Simulation summary

formula	space group	functional	remark	result
Ga5Sb3Te3	Pmm2, #25	PET-MAD-S 1.6 (machine-learned potential)	-	cell volume 336.0 Å³; number of formula units Z 1
HfZrO4	I-4m2, #119	GGA-PBEsol	-	conventional cell volume (12 atoms) 168.7 Å³
AsFeO3	R3m, #160	CHGNet 0.3.0 (machine-learned potential)	-	unit cell volume (hexagonal axes, Z = 3) 206.0 Å³
CClF3	Cmc21	rev-vdW-DF2	-	unit cell volume (Z = 4) 339.8 Å³
B1 AgCl	-	GGA-PBEsol	-	volume of the unit cell 161.7 Å³; number of formula units Z 4
Pd2Ge	I4/mmm, #139	vdW-DF-cx	-	volume of the conventional unit cell 99.74 Å³; number of atoms in the cell 6; volume per atom 16.62 Å³
Ca3Mg3N4	P2/m	GGA-PBEsol	-	unit cell volume (10 atoms) 157.6 Å³
La2FeSn	Pnma, #62	MACE-MPA-0 (machine-learned potential)	doubtful: it relaxed to a cell whose proportions differ from the given one's by over 8%	cell volume V 455.6 Å³; number of atoms in the cell 16
Na2Ti5O11	C2/m	r²SCAN	-	unit-cell volume (72 atoms) 860.4 Å³
ZnAs	Pbca, #61	r2SCAN+rVV10	-	cell volume (16 atoms) 306.4 Å³
Sn3GeTe3Se	R3m, #160	GGA-PBE	-	cell volume V (hexagonal axes) 757.1 Å³; number of formula units Z 3
Sc2Ir5SiB2	P4/mbm	r²SCAN	-	volume of the conventional unit cell 262.4 Å³; number of atoms in the cell 20; volume per atom 13.12 Å³
Pt7Al3O6	P-3m1, #164	r²SCAN	-	unit cell volume 186.7 Å³; number of formula units Z 1
Bi2Se2IBr	Pm, #6	r2SCAN+D3(BJ)	-	conventional cell volume (6 atoms) 204.1 Å³; volume per atom 34.02 Å³
ZnHg3Te4	Amm2, #38	r²SCAN	-	cell volume V 539.5 Å³; number of formula units Z 2
MnCo3Ge2	P-3m1, #164	r²SCAN	-	volume of the conventional unit cell (Z = 1) 70.26 Å³
Bi2O3	P3, #143	r²SCAN	-	volume of the unit cell 307.2 Å³; number of atoms in the cell 15; volume per atom 20.48 Å³
TaCo	Pmma	r²SCAN	-	unit cell volume 55.54 Å³; number of atoms in the cell 4
KNaSnS3	Cmcm, #63	r2SCAN+rVV10	-	unit cell volume (Z = 4) 642.0 Å³; volume per atom 26.75 Å³
Al(OH)3	R3c, #161	r2SCAN+rVV10	-	volume of the conventional unit cell (hexagonal axes) 283.5 Å³; number of formula units Z 6
fluorite UO2	-	MACE-MPA-0 (a learned potential that was trained on PBE), at its own relaxed structure and not DFT's	-	cell volume V 158.3 Å³; number of formula units Z 4
Li2Ba2AsBi	Ama2	GGA-PBEsol	-	volume of the conventional unit cell 1404 Å³; number of formula units Z 8
VPd2NiGe2	P21/m, #11	r²SCAN	-	volume of the unit cell (Z = 2) 169.0 Å³
BaHg	Pm-3m, #221	optB86b-vdW	-	cell volume V 69.98 Å³; number of formula units Z 1